formula; space group; method; remark; result
HfTaN2; R3m, No. 160; GGA-PBEsol; -; "cell volume V (hexagonal axes) 164.5 Å³; number of formula units Z 3; volume per atom 13.71 Å³"
mullite-type Bi2Ga4O9; -; optB86b-vdW; -; "cell volume (30 atoms) 396.6 Å³; volume per atom 13.22 Å³"
anatase titanium dioxide; -; HSE; -; "cell volume V 135.9 Å³; number of formula units Z 4"
CoNi6Ga; P4/mmm; r²SCAN; -; "volume of the unit cell (8 atoms) 86.86 Å³; volume per atom 10.86 Å³"
ZrNbRuN3; P6322; LDA; -; "unit cell volume (12 atoms) 127.5 Å³; volume per atom 10.63 Å³"
beta-cristobalite SiO2; I-42d; r²SCAN; -; conventional cell volume (Z = 4) 178.6 Å³
WCu2In; P4/mmm, No. 123; HSE12s+SOC; -; "unit cell volume 59.86 Å³; number of atoms in the cell 4"
Ti5Cu; Cmmm, No. 65; HISS; -; "volume of the unit cell 194.8 Å³; number of formula units Z 2"
Hf3Co6B3Si2Ge; Fmm2, No. 42; PET-MAD-S 1.6 (machine-learned potential); -; volume of the unit cell (Z = 4) 700.7 Å³
wurtzite SiGe; -; PET-OMat-S (machine-learned potential); -; "unit cell volume 87.81 Å³; number of atoms in the cell 4"
MgZnPt2O6; R3, No. 146; vdW-DF3-opt1; -; "unit-cell volume (hexagonal axes) 317.9 Å³; number of formula units Z 3; volume per atom 10.60 Å³"
cubic Sr2Si; Fm-3m; r²SCAN; -; "cell volume V 443.4 Å³; number of formula units Z 4"
BaTiO2S; Pm, No. 6; LDA; -; "unit cell volume 85.61 Å³; number of atoms in the cell 5; volume per atom 17.12 Å³"
NpSb; Fm-3m; r²SCAN; -; "unit cell volume 256.8 Å³; number of atoms in the cell 8"
SiP3H; R3, No. 146; r²SCAN; -; "unit cell volume (hexagonal axes) 265.2 Å³; number of atoms in the cell 15; volume per atom 17.68 Å³"
NbRh; Pmma; r²SCAN; -; unit cell volume (Z = 6) 187.7 Å³
Sc3PtSi3; C2/m, No. 12; r²SCAN; -; "unit cell volume 491.1 Å³; number of formula units Z 4"
cubic rubidium borohydride; F-43m, No. 216; r²SCAN; -; "cell volume V 331.3 Å³; number of atoms in the cell 24"
InGa2BO6; Pnma, No. 62; r²SCAN; -; "cell volume 398.8 Å³; number of formula units Z 4; volume per atom 9.970 Å³"
Zn5SeTe4; I-4, No. 82; GGA-PBEsol; -; "volume of the conventional unit cell 534.1 Å³; number of formula units Z 2"
C (carbon); Fd-3m, No. 227; r²SCAN; -; unit cell volume (8 atoms) 45.12 Å³
Sc2S3; R-3c; GGA-PBEsol; -; "conventional cell volume (hexagonal axes, 30 atoms) 618.1 Å³; volume per atom 20.60 Å³"
HfZr3O8; I-42m, No. 121; GGA-PBE; -; "unit-cell volume 276.2 Å³; number of atoms in the cell 24"
Hf2ZrTi5N4; Amm2; PET-OMat-S (machine-learned potential); -; "unit cell volume (24 atoms) 328.7 Å³; volume per atom 13.69 Å³"
MAB phase manganese aluminum boride; Cmmm, No. 65; r²SCAN; -; unit-cell volume (10 atoms) 95.90 Å³
orthorhombic LaYO3; Pnma; GGA-PBE; -; "cell volume 309.3 Å³; number of formula units Z 4; volume per atom 15.47 Å³"
Bi2Te3 (bismuth telluride); R-3m, No. 166; GFN1-xTB (tight binding); -; "conventional cell volume (hexagonal axes) 453.4 Å³; number of atoms in the cell 15"
Rb2ZnGeTe4; I-42m, No. 121; LDA; -; unit cell volume (16 atoms) 505.1 Å³
VSe; P63/mmc; SevenNet-0 (machine-learned potential); not the ground state; volume of the conventional unit cell (Z = 2) 70.64 Å³
B1 titanium carbide; -; PET-MAD-S 1.6 (machine-learned potential); -; unit cell volume (8 atoms) 82.04 Å³
Ti7Fe17Si8; Fm-3m, No. 225; r²SCAN; -; unit-cell volume (Z = 4) 1430 Å³
InAlSb2; P-4m2, No. 115; MS0; -; unit cell volume (8 atoms) 257.5 Å³